First-principles data

zircon (ZrSiO₄), N atom occupying an O lattice site complexed with an Al atom occupying a Si lattice site | r²SCAN (remark: Al_Si–N_O(+6) has rearranged away from the named sites; Al_Si–N_O(+6) may not be converged; Al_Si–N_O(+4) has rearranged away from the named sites) | ε(+4/+6) − Ev: 0.01 eV
BN (space group F4̄3m, no. 216), S atom occupying a N lattice site complexed with a C atom occupying a B lattice site | HSE (remark: C_B–S_N(0) can rearrange into a lower defect; C_B–S_N(-2) can rearrange into a lower defect; C_B–S_N(-2) has rearranged away from the named sites; C_B–S_N can rearrange into a lower defect) | ε(-2/0) − Ev: 5.62 eV | Ec − ε(-2/0): 0.17 eV
LiAuF₄ (space group C2/c, no. 15), Au antisite on the Li site | r2SCAN with HSE06 band edges (remark: further charges may be stable) | ε(+1/+2) − Ev: 0.37 eV | Ec − ε(+1/+2): 3.96 eV | ε(0/+1) − Ev: 2.08 eV | Ec − ε(0/+1): 2.26 eV
Ru₂Ge₃ (space group Pbcn, no. 60), Ga atom occupying a Ge lattice site, Wyckoff position 8d at (0.17, 0.07, 0.59) | r2SCAN with HSE06 band edges | ε(-1/0) − Ev: 0.00 eV | Ec − ε(-1/0): 0.87 eV